Calculations on ZnTa2O6 [Imm2] with GAM yield a unit cell volume (Z = 2) of 224.5 Å³.
With DFT-PBE, we obtain for CsBi4Te6 [C2/m] a unit cell volume of 3407 Å³ and a number of formula units Z of 8.
Calculations on strontium magnesium tetrafluoride [No. 63] with DFT-PBEsol yield a unit cell volume (24 atoms) of 327.2 Å³.
Calculations on intermetallic BaMg4Ga2Pb [No. 123] with PET-OMAD-S (machine-learned potential) yield a unit cell volume (8 atoms) of 205.3 Å³.
With r²SCAN+rVV10, we obtain for Tl2AgSbSe4 [No. 121] a unit cell volume of 441.6 Å³ and a number of formula units Z of 2.
Calculations on ruthenium metal [No. 225] with DFT-PBEsol yield a unit cell volume of 53.52 Å³ and a number of atoms in the cell of 4.
With rigid-ion Morse (force field), we obtain for ordered TiSi0.5Ge0.5O4 [No. 71] a unit cell volume of 231.8 Å³ and a number of atoms in the cell of 24.
Calculations on ordered In0.875Ga0.125Sb0.625As0.375 [No. 156] with PET-OMat-S+D3(BJ) (machine-learned potential) yield a unit cell volume (16 atoms) of 511.1 Å³.
Calculations on ScIn3S6 [P-4m2] with r²SCAN+rVV10 yield a unit cell volume of 1867 Å³ and a number of atoms in the cell of 80.
Calculations on intermetallic In9Pb2Bi9 [No. 25] with DFT-r2SCAN yield a unit cell volume (20 atoms) of 779.4 Å³.
Calculations on Ga4Al2PSb3As2 [No. 1] with PET-OMat-S (machine-learned potential) yield a unit cell volume (Z = 1) of 315.3 Å³.
Calculations on In4SbAs3 [No. 215] with SCAN yield a unit cell volume of 238.7 Å³ and a number of formula units Z of 1.
With r²SCAN+rVV10, we obtain for (C6H10N2)Br2 [No. 2] a unit cell volume of 208.8 Å³, a number of atoms in the cell of 20 and a volume per atom of 10.44 Å³.
With SevenNet-0 (machine-learned potential), we obtain for KLiTiCrSe4 [P2/m] a unit cell volume of 173.1 Å³ and a number of formula units Z of 1.
Calculations on rhombohedral LaAlO3 [R-3c] with PET-MAD-S 1.6 (machine-learned potential) yield a unit cell volume (hexagonal axes, 30 atoms) of 324.0 Å³.
With DFT-r2SCAN, we obtain for intermetallic V2CrMo2 [No. 107] a unit cell volume (10 atoms) of 137.4 Å³.
With DFT (LDA), we obtain for CuAu-ordered GaAs0.5Sb0.5 a unit cell volume (4 atoms) of 99.05 Å³ and a volume per atom of 24.76 Å³.
With PBE+U, we obtain for the lithium chromium zinc oxide LiCr3Zn2O8 [No. 166] a unit cell volume (hexagonal axes, 42 atoms) of 441.0 Å³.
With HSEsol, we obtain for intermetallic FeGaSn [No. 216] (remark: not the ground state; doubtful) a unit cell volume (Z = 4) of 198.4 Å³ and a volume per atom of 16.54 Å³.
Calculations on the strontium iridium gold carbide Sr2IrAuC [No. 123] with DFT-r2SCAN yield a unit cell volume (Z = 1) of 115.6 Å³.
Calculations on Tc8GeSi [Amm2] with DFT-r2SCAN yield a unit cell volume (20 atoms) of 280.8 Å³.
Calculations on the rubidium sodium silver sulfide RbNa2AgS2 [No. 58] with SevenNet-l3i5 (machine-learned potential) (remark: doubtful: it relaxed to a cell whose proportions differ from the given one's by over 8%) yield a unit cell volume of 348.2 Å³ and a number of atoms in the cell of 12.
With MACE-MPA-0 (machine-learned potential), we obtain for the cesium erbium sulfide CsErS2 [No. 166] a unit cell volume (hexagonal axes) of 346.9 Å³ and a number of formula units Z of 3.
With PET-OMAD-S (machine-learned potential), we obtain for MgZnSeTe [No. 160] a unit cell volume (hexagonal axes) of 327.2 Å³, a number of formula units Z of 3 and a volume per atom of 27.26 Å³.
With DFT-HSE06, we obtain for Bi3Cu9Cd3SnS13 [No. 146] a unit cell volume (hexagonal axes, Z = 3) of 1835 Å³.
With DFT-r2SCAN, we obtain for CuCoS2 [P21/m] a unit cell volume (Z = 2) of 128.2 Å³.
Calculations on Al2V2O7 [P-1] with DFT-r2SCAN yield a unit cell volume (Z = 2) of 205.9 Å³.
With DFT-HSE06, we obtain for LiMgZnCoMn2O8 [P43] a unit cell volume (Z = 4) of 542.1 Å³.
Calculations on intermetallic Fe3Zn5 [No. 65] with DFT-r2SCAN yield a unit cell volume of 205.0 Å³ and a number of atoms in the cell of 16.
With DFT-r2SCAN, we obtain for intermetallic Y4Zn2In5 [No. 10] a unit cell volume of 269.7 Å³ and a number of atoms in the cell of 11.
With r²SCAN+rVV10, we obtain for Sb4Se3S3 [No. 26] a unit cell volume of 535.4 Å³ and a number of formula units Z of 2.
With DFT-r2SCAN, we obtain for CuAg3Au2 [P-1] a unit cell volume of 197.5 Å³, a number of formula units Z of 2 and a volume per atom of 16.46 Å³.